At the PBE level, Mg4Pd (Ccce) shows a unit cell volume (Z = 4) of 448.4 Å³. At the LDA level, CaFe2O4-type strontium indium oxide shows a conventional cell volume of 357.8 Å³, a number of formula units Z of 4 and a volume per atom of 12.78 Å³. According to r²SCAN+rVV10, In4RhCeSb (P4/mmm) has a unit-cell volume (Z = 1) of 165.3 Å³ and a volume per atom of 23.62 Å³. According to PBEsol, RhY3O7 (C2221) has a unit cell volume of 557.0 Å³, a number of formula units Z of 4 and a volume per atom of 12.66 Å³.